When zinc-blende SiGe (space group F-43m) (-0.5% biaxial strain in the (001) plane) is calculated with PET-OMat-S (machine-learned potential), the volume is 21.8 Å³/atom.

We ran r2SCAN+rVV10 on TiPO3F3 (space group R3) and found that its density is 2.40 g/cm³, its energy above competing phases is 28 meV/atom and its cohesive energy is 5.51 eV/atom.

We ran PBEsol, quasi-harmonic to first order on Cu3Au-type NaPb$_{3}$ and found that its mean linear thermal expansion at 300 K by PBEsol is 23.9 10⁻⁶/K and its mean Grüneisen parameter at 300 K by PBEsol is 1.88.

When ordered Mg$_{3}$Sb$_{0.5}$As$_{1.5}$ (space group Cm, #8) is calculated with GLLB-SC (remark: doubtful), the electron effective mass is 0.29 m_e.

When CoFe$_{2}$Se$_{4}$ (space group C2/m, #12) (without spin polarization) is calculated with r²SCAN, the formation energy is -0.10 eV/atom.

When MgCdO2 (space group P4/mmm) is calculated with LDA, the shear modulus (Hill average) is 74.34 GPa, the Young's modulus (Hill average) is 193.9 GPa, the highest zone-centre vibration of the computed cell is 507.2 cm⁻¹, the Poisson's ratio (Hill average) is 0.304, the longitudinal speed of sound in a polycrystal is 6.498 km/s and the transverse speed of sound in a polycrystal is 3.449 km/s.

When MgCrN2 (space group Pna21) is calculated with r2SCAN+rVV10, the formation energy is -0.85 eV/atom.

We ran HSE06 on K$_{2}$NiP$_{2}$ (space group Cmcm, #63) and found that its calculated least direct gap is 1.84 eV.

When rock-salt CaSe (space group Fm$\bar{3}$m, #225) ((001) biaxial strain, ε = -1.2%) is calculated with LDA, the energy relative to the unstrained cell is 3.277 meV/atom and the mean in-plane stress, positive in tension is -1.869 GPa.

We ran r²SCAN on MgCd$_{2}$As$_{2}$ (space group P$\bar{3}$m1, #164) and found that its density is 5.94 g/cm³, its energy above competing phases is 43 meV/atom and its cohesive energy is 2.26 eV/atom.

We ran r²SCAN on CoAl$_{5}$ (space group P4/mmm, #123) and found that its density of states within about 0.2 eV of the Fermi level is 0.385 states/eV per atom.

We ran r²SCAN on Sn$_{4}$O(PO$_{4}$)$_{2}$ (space group I$\bar{4}$, #82) and found that its volume is 16.9 Å³/atom.

We ran PBEsol on LiEuCl$_{3}$ (space group R3c, #161) and found that its energy to lift an f electron into the empty bands, in the Hubbard-I limit is 3.2 eV.

We ran r²SCAN on Ni$_{2}$Be$_{12}$C$_{3}$ (space group I4/mmm, #139) and found that its bulk modulus is 183 GPa.

We ran PBE on Ta$_{2}$Nb$_{2}$CuAgAl$_{10}$ (space group I4/mmm, #139) ((001) biaxial strain, ε = +3%) and found that its energy relative to the unstrained cell is 21.26 meV/atom and its mean in-plane stress, positive in tension is 6.804 GPa.

When Ce$_{4}$H(NH$_{2}$)$_{3}$N$_{4}$ (space group Cm, #8) is calculated with r²SCAN, the formation energy is -0.94 eV/atom.

When ceria (CeO2) (space group Fm-3m) (+1% uniaxial strain along [111]) is calculated with PBEsol (remark: doubtful), the electron effective mass is 3.24 m_e.

When KYSe$_{2}$ (space group R$\bar{3}$m, #166) is calculated with PBEsol, the calculated band gap is 1.78 eV.

We ran r²SCAN on ordered Sr$_{0.5}$Ca$_{0.5}$NiO$_{3}$ (space group P3m1, #156) and found that its density is 4.86 g/cm³ and its cohesive energy is 4.92 eV/atom.

When LiOsO$_{4}$ (space group C2/m, #12) is calculated with r²SCAN, the calculated band gap is 1.21 eV.

We ran r2SCAN+rVV10 on Cs$_{2}$KAs (space group P6$_{3}$/mmc, #194) and found that its density is 3.68 g/cm³, its energy above competing phases is -6 meV/atom and its cohesive energy is 1.86 eV/atom.

We ran r²SCAN on Hf$_{12}$Ta$_{2}$Sn (space group R$\bar{3}$, #148) and found that its bulk modulus is 118 GPa.

We ran r2SCAN on ZnTe doped to 10^18.15 cm⁻³ with phosphorus and grown at 750 °C with the anion chemical potential a fraction 0.42 of the way from the anion-poor to the anion-rich limit and found that its log10 of the holes per cm³ is 18.05, its acceptor level is 0.0447 eV and its supersaturation is -0.729 eV.

We ran HSE06 on CaLaH$_{5}$ (space group P4/mmm, #123) and found that its calculated band gap is 1.44 eV.